DFT results

compound, space group, case, method, remark, result
GaTl2F8, #12, -, r²SCAN, -, formation enthalpy -2.28 eV per atom
MgTi2B6, P6/mmm, -, LDA, -, V/N 8.4 Å³/atom
FeB4 on an AlGaN2(000-1) substrate, -, -, r2SCAN with HSE06 band edges, this method failed its lab check, Schottky barrier to the conduction band 1.58 eV; Schottky barrier to the valence band 2.61 eV
Au2AgCu, #123, -, r²SCAN, -, imaginary part of the interband dielectric function at 0.5 eV 54; imaginary part of the interband dielectric function at 0.75 eV 19; imaginary part of the interband dielectric function at 1 eV 13; imaginary part of the interband dielectric function at 1.25 eV 6.3; imaginary part of the interband dielectric function at 1.5 eV 2.9; imaginary part of the interband dielectric function at 2 eV 4.0
Ti3La2O9, #12, -, r²SCAN, -, stiffness matrix element C46 0.5 GPa
Zn2Cu2Ni5, #12, -, r²SCAN, "metallic, and in good metals electrons carry most of the heat", "bulk-to-shear modulus ratio 2.62; longitudinal acoustic velocity 5.46 km/s; shear wave velocity 2.75 km/s; average speed of sound 3.08 km/s; Debye characteristic temperature 411 K; κph,min 1.2 W m-1 K-1"
CaBaAsBr, #166, -, PBEsol, -, C33 33.57 GPa; C44 22.93 GPa; Voigt-Reuss-Hill Poisson ratio ν_VRH 0.311; longitudinal acoustic velocity (polycrystalline average) 3.489 km/s; transverse sound velocity vt of the polycrystalline aggregate 1.826 km/s; Debye temperature derived from elastic moduli 188.5 K
strontium indium sulfide, #66, temp. 300 K, r2SCAN+rVV10, -, phonon thermal conductivity (κph) 2.7 W m-1 K-1; isotope-pure lattice thermal conductivity (LTC) 2.8 W m-1 K-1; lattice thermal conductivity at a grain size of 100 nm 1.8 W m-1 K-1; lattice component of thermal diffusivity 1.8 mm²/s; volumetric heat capacity at constant volume 1.49 MJ/(m³ K); heat-capacity-weighted relative anharmonic linewidth (% of phonon frequency) 2.4
SmNiSb2, P4/nmm, -, r²SCAN, -, unscreened plasma energy of the conduction electrons 3.98 eV; smallest principal value of unscreened ħω_p 2.33 eV; lowest-energy plasmon 15.91 eV; Q_LSP (−ε′/ε″) at 633 nm 0.09; solar absorptance of an opaque sample 41 %; T_vis of a 10 nm film 35 %
Ti2GaSr3O9, #164, -, r²SCAN, -, principal component of the electric field gradient at the gallium site -0.06 ×10²¹ V/m²; EFG asymmetry parameter η at the Ga site 0.00; Ga quadrupolar coupling magnitude 0.255 MHz; highest Ga NQR frequency 0.128 MHz; principal component of the electric field gradient at the titanium site 0.11 ×10²¹ V/m²; EFG asymmetry parameter η at the Ti site 0.00
InPtCoTi, #216, -, r²SCAN, -, imaginary part of the interband dielectric function at 3 eV 20; imaginary part of the interband dielectric function at 5 eV 10
Y2RuIr3Si4, P-4m2, -, r²SCAN, -, imaginary part of the interband dielectric function at 0.5 eV 56; imaginary part of the interband dielectric function at 0.75 eV 40; imaginary part of the interband dielectric function at 1 eV 29; imaginary part of the interband dielectric function at 1.25 eV 28; imaginary part of the interband dielectric function at 1.5 eV 15; imaginary part of the interband dielectric function at 2 eV 15
Al6PtLa, #123, -, r²SCAN, -, reflectivity (450 nm) 55 %; reflectivity (550 nm) 56 %; reflectivity (633 nm) 55 %; reflectivity (650 nm) 55 %
AlGa2Zn6, #12, -, r²SCAN, -, density of states at the Fermi energy 0.25 per eV per atom
RbTcF5, C2/c, -, r²SCAN, -, principal component of the electric field gradient at the rubidium site -0.77 ×10²¹ V/m²; EFG asymmetry parameter η at the Rb site 0.45; Rb quadrupolar coupling magnitude 2.49 MHz; highest Rb NQR frequency 1.29 MHz; principal component of the electric field gradient at the technetium site 18.6 ×10²¹ V/m²; EFG asymmetry parameter η at the Tc site 0.04
RhFe3O, #221, -, r²SCAN, -, Js 1.92 T; P(EF) -75 %